Calculated properties

crystal; functional; remark; separation work [J/m2]
Pmmn Cu3Sn(100) on Fm-3m Be2C(111); r²SCAN+rVV10; this method failed a lab check: work of separation; 0.875